Formula & Symmetry & Functional & Remark & Result \\
\hline
RhInO3 perovskite & - & DFT-r2SCAN & - & density 8.00 g/cm^3 \\
AgBaBr6 & No. 166 & DFT-PBEsol & - & density 4.968 g/cm^3; nearest-neighbor distance averaged over all atoms 2.688 Å; length of lattice vector a 10.26 Å; length of lattice vector c 7.975 Å; first-shell ⟨d⟩ at the Br site 2.606 Å \\
In8Ca & No. 139 & DFT-r2SCAN & elastically unstable & density 6.71 g/cm^3 \\
V2Ti2O7 & No. 12 & r²SCAN+U & - & density 3.86 g/cm^3; energy above the convex hull of competing phases 89 meV per atom \\